1. Ti2WCu (space group P4/mmm): GGA-PBEsol lowest optical phonon frequency at Γ (imaginary shown as negative) 142.8 cm⁻¹, orientation-averaged linear thermal expansion coefficient αL(300 K) 8.673 ×10⁻⁶ K⁻¹, Grüneisen parameter at room temperature 1.570, isobaric heat capacity at room temperature 97.32 J/(mol K), absolute entropy at 298.15 K 129.64 J/(mol K)
2. IrO2 (space group Pa-3): PET-OMAD-S (machine-learned potential) lowest optical phonon frequency at Γ (imaginary shown as negative) 191.8 cm⁻¹, orientation-averaged linear thermal expansion coefficient αL(300 K) 4.720 ×10⁻⁶ K⁻¹, Grüneisen parameter at room temperature 1.478, isobaric heat capacity at room temperature 52.14 J/(mol K), absolute entropy at 298.15 K 44.76 J/(mol K); vs observed: IrO2 (P42/mnm): linear thermal expansion coefficient 3.8 10⁻⁶/K (in the basal plane, 300 K), heat capacity 57.37 J/(mol K) (298 K); IrO2 (tetragonal, P42/mnm): standard entropy 51 J/(mol K) (298 K)
3. CaScSe2 (space group P4/mmm): r²SCAN lowest optical phonon frequency at Γ (imaginary shown as negative) 94.56 cm⁻¹, orientation-averaged linear thermal expansion coefficient αL(300 K) 15.55 ×10⁻⁶ K⁻¹, in-plane (⊥ c) coefficient of linear thermal expansion at room temperature 15.68 ×10⁻⁶ K⁻¹, linear expansion coefficient α∥c at room temperature 15.28 ×10⁻⁶ K⁻¹, Grüneisen parameter at room temperature 1.804, isobaric heat capacity at room temperature 98.20 J/(mol K)
4. Ga4PAs3 (space group I-42m): r²SCAN lowest optical phonon frequency at Γ (imaginary shown as negative) 88.12 cm⁻¹, orientation-averaged linear thermal expansion coefficient αL(300 K) 5.758 ×10⁻⁶ K⁻¹, Grüneisen parameter at room temperature 0.773, isobaric heat capacity at room temperature 183.36 J/(mol K), absolute entropy at 298.15 K 244.24 J/(mol K)
5. Sr₂CuO₂I (space group R-3m): r²SCAN lowest optical phonon frequency at Γ (imaginary shown as negative) 53.75 cm⁻¹, orientation-averaged linear thermal expansion coefficient αL(300 K) 11.32 ×10⁻⁶ K⁻¹, Grüneisen parameter at room temperature 1.102, isobaric heat capacity at room temperature 134.22 J/(mol K), absolute entropy at 298.15 K 199.20 J/(mol K)
6. Lu₂Se₃ (space group C2/m): GGA-PBEsol lowest optical phonon frequency at Γ (imaginary shown as negative) 62.65 cm⁻¹, orientation-averaged linear thermal expansion coefficient αL(300 K) 10.66 ×10⁻⁶ K⁻¹, Grüneisen parameter at room temperature 0.979, isobaric heat capacity at room temperature 121.65 J/(mol K), absolute entropy at 298.15 K 200.15 J/(mol K)
7. Al2CTe (space group I-42d): r²SCAN lowest optical phonon frequency at Γ (imaginary shown as negative) 120.0 cm⁻¹, orientation-averaged linear thermal expansion coefficient αL(300 K) 5.024 ×10⁻⁶ K⁻¹, Grüneisen parameter at room temperature 0.830, isobaric heat capacity at room temperature 78.96 J/(mol K), absolute entropy at 298.15 K 87.72 J/(mol K)
8. MgCrO₄ (space group Cmcm): r²SCAN lowest optical phonon frequency at Γ (imaginary shown as negative) 134.9 cm⁻¹, orientation-averaged linear thermal expansion coefficient αL(300 K) 9.998 ×10⁻⁶ K⁻¹, Grüneisen parameter at room temperature 0.842, isobaric heat capacity at room temperature 106.32 J/(mol K), absolute entropy at 298.15 K 101.10 J/(mol K)